Simulation summary

crystal & space group & system & functional & remark & result \\
\hline
CrIr$_{2}$Ni$_{9}$ & P4/mmm & - & DFT (r2SCAN) & - & average DOS within approximately ±0.4 eV of the Fermi level 1.174 states/eV per atom; degree of spin polarisation around E$_{F}$ -33.09 %; G$_{Hill}$ 102.1 GPa; VRH Young's modulus 264.6 GPa; c$_{11}$ 299.0 GPa; c$_{12}$ 171.6 GPa \\
Cr4CuTe8 & F-43m & - & AM05 & - & average DOS within approximately ±0.4 eV of the Fermi level 0.473 states/eV per atom; degree of spin polarisation around E$_{F}$ 39.28 %; max. atomic spin moment m$_{s}$ 2.941 μB \\
Hf3ZrS7Te & P3m1 & As substituting for S (site 4 of 7), 1 in 28 & MS-B86bl & - & average DOS within approximately ±0.4 eV of the Fermi level 0.175 states/eV per atom \\
Ce2PdPt5Al4 & Cmmm & - & hybrid DFT (HSE06) & doubtful & average DOS within approximately ±0.4 eV of the Fermi level 0.368 states/eV per atom \\
La$_{2}$HfRh$_{4}$Ge$_{3}$ & P$\bar{4}$m2 & V$_{Rh}^{0}$ defect (site 2 of 3), periodic cell with 30 atoms & r2SCAN+SOC & - & average DOS within approximately ±0.4 eV of the Fermi level 0.590 states/eV per atom \\
ZrScRu$_{2}$Co$_{4}$C$_{2}$ & I4/mmm & - & DFT-PBEsol & - & average DOS within approximately ±0.4 eV of the Fermi level 0.535 states/eV per atom; degree of spin polarisation around E$_{F}$ -16.38 %; G$_{Hill}$ 120.8 GPa; VRH Young's modulus 312.3 GPa; highest Γ-point phonon frequency of the simulation cell 792.6 cm⁻¹; max. atomic spin moment m$_{s}$ 0.271 μB \\
MgLa$_{2}$Sn$_{8}$ & P4/mmm & H$_{i}^{0}$ defect, periodic cell with 33 atoms & HISS & - & average DOS within approximately ±0.4 eV of the Fermi level 0.419 states/eV per atom \\
Ag$_{4}$Cu$_{5}$ & Cm & Pd$_{Cu}$ defect (site 2 of 5), site fraction 1/20 & hybrid DFT (HSE06) & - & average DOS within approximately ±0.4 eV of the Fermi level 0.242 states/eV per atom \\